Computed values

CsLaPb2O6 (P4/mmm) / GGA-PBEsol / unit cell volume: 155.1 Å³ / number of formula units Z: 1
Ba2GaUO6 (Fm-3m) / r²SCAN+U / unit cell volume (Z = 4): 578.0 Å³
LaAu2AgAl2 (P-3m1) / OFR2 / unit cell volume (6 atoms): 120.2 Å³
TeSeO (P21/m) / r²SCAN+rVV10 / unit cell volume: 123.5 Å³ / number of formula units Z: 2
CeIr5 (P6/mmm) / r²SCAN / unit cell volume (Z = 1): 104.0 Å³
CsRbCl2 (Pmma) / r²SCAN+rVV10 / unit cell volume (8 atoms): 254.6 Å³
FeCo2Pb (Fm-3m) / TM / unit cell volume: 220.6 Å³ / number of atoms in the cell: 16
NbGa3B2 (Amm2) / r²SCAN / unit cell volume (156 atoms): 2254 Å³ / volume per atom: 14.45 Å³
ZnTe (P63mc) / PBE+D3(BJ) / unit cell volume (Z = 8): 457.8 Å³ / volume per atom: 28.61 Å³
3R-NbSe2 (R3m) / rVV10 / unit cell volume (hexagonal axes, 9 atoms): 205.3 Å³
Mg2YNi (Cmcm) / SevenNet-l3i5 (machine-learned potential) / unit cell volume (Z = 4): 330.2 Å³
Ga3BP3Sb (Pmm2) / DFT-LDA / unit cell volume (8 atoms): 152.1 Å³